Simulation summary

PBE gives Mn2Ga2Ge [P-4c2] (remark: another spin order may be lower) a net magnetic moment of 3.87 μB per formula unit. r²SCAN gives Ce2MnFe3 [#166] a net magnetic moment of 6.99 μB per formula unit. r²SCAN predicts that B20 nickel monosilicide has a net magnetic moment of 0.00 μB per formula unit. r²SCAN predicts that TmNiP [#216] (remark: another spin order may be lower) has a net magnetic moment of 1.94 μB per formula unit. HSE06 gives inverse Heusler Fe2CoGe a net magnetic moment of 7.17 μB per formula unit. r2SCAN+rVV10 gives K2CoO2 [#63] a net magnetic moment of 0.00 μB per formula unit. PBE predicts that Lu4Fe13C4 [#65] (remark: another spin order may be lower) has a net magnetic moment of 22.49 μB per formula unit. PBE predicts that Ni2AlSi [#26] has a net magnetic moment of 0.00 μB per formula unit. r2SCAN+D4 gives (SBrF2)(BF4) [P1] a net magnetic moment of 0.00 μB per formula unit. r2SCAN+U predicts that Rb3Tl3CoF8 [#166] has a net magnetic moment of 3.0 μB per formula unit. r2SCAN+U predicts that Ca3Cu2Ni(PO4)4 [#4] has a net magnetic moment of 2.00 μB per formula unit. r2SCAN+U+rVV10 predicts that FeH10C8O12 [P-1] has a net magnetic moment of 4.00 μB per formula unit.